Q: What does r²SCAN give for B1 Ba1 Be2 O7 P1 [Pc, No. 7] (spin-paired calculation)?
A: The calculated min. direct gap is 7.03 eV.